formula & symmetry & system & method & remark & result \\
\hline
BiScO3 & R3c & Zr on Sc's site, in the growth that favours it most & r²SCAN with HSE06 band edges & further charges may be stable & formation energy E$_{f}$ of the defect with charge +1 for a Fermi level at the top of the valence band -2.21 eV; formation energy E$_{f}$ of the defect with charge -1 for a Fermi level at the top of the valence band 4.96 eV \\
ordered Mg$_{0.5}$Cd$_{0.5}$Te & P3m1 & nitrogen substitutional on tellurium, site 1b at 1/3 2/3 0.12, in the growth that favours it most & r²SCAN+rVV10 with HSE06 band edges & - & formation energy E$_{f}$ of the defect with charge +1 for a Fermi level at the top of the valence band 3.25 eV; formation energy E$_{f}$ of the defect with charge 0 for a Fermi level at the top of the valence band 2.83 eV; formation energy E$_{f}$ of the defect with charge -1 for a Fermi level at the top of the valence band 2.98 eV \\
LaPS4 & I41/acd & Mg on La's site, site 8a at 0 0.25 0.38, in the growth that favours it most & r²SCAN+rVV10 with HSE06 band edges & - & formation energy E$_{f}$ of the defect with charge +1 for a Fermi level at the top of the valence band 1.11 eV; formation energy E$_{f}$ of the defect with charge 0 for a Fermi level at the top of the valence band 1.48 eV; formation energy E$_{f}$ of the defect with charge -1 for a Fermi level at the top of the valence band 2.49 eV \\
SrCaSn & Pnma & lithium substitutional on strontium, in the growth that favours it most & r²SCAN with HSE06 band edges & - & formation energy E$_{f}$ of the defect with charge 0 for a Fermi level at the top of the valence band 1.06 eV; formation energy E$_{f}$ of the defect with charge -1 for a Fermi level at the top of the valence band 1.07 eV \\
AgAuCl$_{4}$ & C2/c & gold vacancy, in equilibrium with the phases into which the crystal would decompose & r²SCAN+rVV10 with HSE06 band edges & further charges may be stable & formation energy E$_{f}$ of the defect with charge +1 for a Fermi level at the top of the valence band 2.11 eV; formation energy E$_{f}$ of the defect with charge 0 for a Fermi level at the top of the valence band 2.50 eV; formation energy E$_{f}$ of the defect with charge -1 for a Fermi level at the top of the valence band 3.63 eV \\
hexagonal-diamond Ge & P63/mmc & interstitial Ge, in the growth that favours it most & r²SCAN with HSE06 band edges & - & formation energy E$_{f}$ of the defect with charge +2 for a Fermi level at the top of the valence band 3.45 eV; formation energy E$_{f}$ of the defect with charge +1 for a Fermi level at the top of the valence band 3.73 eV; formation energy E$_{f}$ of the defect with charge -1 for a Fermi level at the top of the valence band 4.16 eV \\
AgZnInTe$_{3}$ & Cm & lithium substitutional on zinc, in the growth that favours it most & r²SCAN+rVV10 with HSE06 band edges & - & formation energy E$_{f}$ of the defect with charge 0 for a Fermi level at the top of the valence band 0.45 eV; formation energy E$_{f}$ of the defect with charge -1 for a Fermi level at the top of the valence band 0.48 eV \\
Ag$_{2}$HgSnS$_{4}$ & I$\bar{4}$2m & sulfur vacancy, in the growth that favours it most & r²SCAN+rVV10 with HSE06 band edges & further charges may be stable & formation energy E$_{f}$ of the defect with charge +2 for a Fermi level at the top of the valence band 0.70 eV; formation energy E$_{f}$ of the defect with charge +1 for a Fermi level at the top of the valence band 1.49 eV; formation energy E$_{f}$ of the defect with charge 0 for a Fermi level at the top of the valence band 1.27 eV \\
Cd4Te2SeS & I-42m & Te vacancy, in the growth that favours it most & r²SCAN+rVV10 with HSE06 band edges & further charges may be stable & formation energy E$_{f}$ of the defect with charge +2 for a Fermi level at the top of the valence band 0.03 eV; formation energy E$_{f}$ of the defect with charge +1 for a Fermi level at the top of the valence band 1.09 eV; formation energy E$_{f}$ of the defect with charge 0 for a Fermi level at the top of the valence band 1.48 eV \\
C$_{16}$H$_{12}$K$_{2}$O$_{6}$ & P2$_{1}$/c & chlorine substitutional on oxygen, site 4e at 0.08 0.66 0.32, in equilibrium with the phases into which the crystal would decompose & r²SCAN+rVV10 with HSE06 band edges & - & formation energy E$_{f}$ of the defect with charge 0 for a Fermi level at the top of the valence band 3.13 eV; formation energy E$_{f}$ of the defect with charge -1 for a Fermi level at the top of the valence band 7.75 eV \\
ordered Cd$_{0.5}$Zn$_{0.5}$Se & Cm & lithium substitutional on zinc, site 2a at 0.75 0 0.24, in the growth that favours it most & r²SCAN+rVV10 with HSE06 band edges & - & formation energy E$_{f}$ of the defect with charge +1 for a Fermi level at the top of the valence band 1.47 eV; formation energy E$_{f}$ of the defect with charge 0 for a Fermi level at the top of the valence band 1.06 eV; formation energy E$_{f}$ of the defect with charge -1 for a Fermi level at the top of the valence band 1.12 eV \\
K$_{2}$Pb(OH)$_{6}$ & R$\bar{3}$ & antimony substitutional on lead, in equilibrium with the phases into which the crystal would decompose & r²SCAN with HSE06 band edges & - & formation energy E$_{f}$ of the defect with charge +1 for a Fermi level at the top of the valence band -2.73 eV; formation energy E$_{f}$ of the defect with charge -1 for a Fermi level at the top of the valence band 3.65 eV \\